Sc2SiTe (R-3m)
functional: r²SCAN
density: 4.40 g/cm³
energy above competing phases: 45 meV/atom
cohesive energy: 4.81 eV/atom
states at Fermi level: 0.15 per eV per atom

Si substituting for Al or Ga at the AlN/GaN(0001) interface, 2.85×10¹⁴ per cm²
functional: r²SCAN
energy relative to the main interface site (in place of Ga, in the interior of GaN): -0.24 eV
energy relative to the main interface site (in place of Ga, in the fifth atomic layer of GaN): -0.11 eV
energy relative to the main interface site (in place of Ga, in the third atomic layer of GaN): 0.00 eV
energy relative to the main interface site (in place of Ga, in the first atomic layer of GaN): 0.13 eV
energy relative to the main interface site (in place of Al, in the second atomic layer of AlN): 0.46 eV
energy relative to the main interface site (in place of Al, in the interior of AlN): 0.51 eV

Zr3STe5 (P3m1)
functional: BEEF-vdW
theoretical band gap: 0.0 eV

rhombohedral Cu3Se2 (R32, rhombohedral), at 12 GPa
functional: r2SCAN+SOC
density of states within about 0.2 eV of the Fermi level: 0.757 states/eV per atom

tetragonal Zr2AgAl (P4/mmm, tetragonal), +1% uniaxial strain along [110]
functional: r²SCAN
remark: doubtful: the average over energy may be far from the value at the Fermi level itself, and can even change the other way
density of states within about 0.2 eV of the Fermi level: 0.801 states/eV per atom

monoclinic MgPd8Te2 (C2/m, monoclinic)
functional: r²SCAN
states at Fermi level with spin-orbit coupling: 0.39 per eV per atom

amorphous Sn80Si12W8 oxide
functional: r2SCAN+rVV10
remark: a learned potential made the glass
Cahill-Pohl minimum thermal conductivity at 300 K: 0.96 W/(m K)
Cahill-Pohl minimum thermal conductivity at high temperature: 1.1 W/(m K)
longitudinal speed of sound: 5.18 km/s
transverse speed of sound: 2.72 km/s

monoclinic Ba5CaTe6 (C2/m, monoclinic), (131) surface, Te-terminated, with Ba5CaTe4 beneath
functional: r2SCAN+rVV10
surface energy: 0.4 J/m2